Calculated properties

compound, symmetry, functional, result
AgSeSrTe2Y, "Cmcm, orthorhombic", r²SCAN+rVV10, Y-site Vzz 1.61 ×10²¹ V/m²; Y-site field-gradient asymmetry parameter 0.98; Te-site Vzz 13.0 ×10²¹ V/m²; Te-site field-gradient asymmetry parameter 0.11; Se-site Vzz -7.65 ×10²¹ V/m²; Se-site field-gradient asymmetry parameter 0.78
La5S4Te, "Immm, orthorhombic", r²SCAN+rVV10, Te-site Vzz -6.31 ×10²¹ V/m²; Te-site field-gradient asymmetry parameter 0.34